Simulation summary

| compound | space group | functional | result |
|---|---|---|---|
| InCr4Se8 | F-43m | r²SCAN with spin–orbit coupling | m_L(Cr) with spins along the a direction -0.018 μB |
| Cr8Rh | I4/mmm | r²SCAN with spin–orbit coupling | m_L(Rh) with spins along the a direction -0.040 μB |
| NiPdPtAl | Pmmm | r²SCAN with spin–orbit coupling | orbital contribution to the Pt magnetic moment with spins oriented along the c axis 0.027 μB; orbital magnetic moment of palladium with spins along the b axis 0.006 μB |
| LaCoHf2N4 | Cmcm | r²SCAN with spin–orbit coupling | m_L(Co) with spins along the a direction 0.091 μB; orbital magnetic moment of cobalt with spins along the b axis 0.091 μB |
| Sc2FeGeC | P4/mmm | r²SCAN with spin–orbit coupling | orbital contribution to the Fe magnetic moment with spins oriented along the c axis 0.053 μB |
| Fe2CoSn3 | Cmmm | r²SCAN with spin–orbit coupling | orbital magnetic moment of cobalt with spins along the b axis 0.071 μB; m_L(Fe) with spins along the a direction 0.064 μB; m_L(Co) with spins along the a direction 0.075 μB |
| inverse Heusler Mn2NiGa | F-43m | r²SCAN with spin–orbit coupling | m_L(Ni) with spins along the a direction 0.006 μB |
| MgCr2Ir3 | P4/mmm | r²SCAN with spin–orbit coupling | orbital contribution to the Cr magnetic moment with spins oriented along the c axis 0.036 μB; Cr orbital moment for magnetization along [110] 0.057 μB |
| TaMn2FeC | P4/mmm | r²SCAN with spin–orbit coupling | orbital contribution to the Ta magnetic moment with spins oriented along the c axis -0.009 μB; orbital contribution to the Fe magnetic moment with spins oriented along the c axis 0.071 μB; m_L(Ta) with spins along the a direction -0.015 μB; m_L(Mn) with spins along the a direction 0.022 μB |
| Y2FeIr4P3 | P-4m2 | r²SCAN with spin–orbit coupling | m_L(Y) with spins along the a direction -0.001 μB; m_L(Fe) with spins along the a direction 0.097 μB |
| V2Fe2Co2GeSi | P-4m2 | r²SCAN with spin–orbit coupling | orbital contribution to the Co magnetic moment with spins oriented along the c axis 0.027 μB; m_L(Co) with spins along the a direction 0.027 μB |
| Fe2NiRh | I4/mmm | r²SCAN with spin–orbit coupling | orbital contribution to the Ni magnetic moment with spins oriented along the c axis 0.057 μB; m_L(Ni) with spins along the a direction 0.046 μB |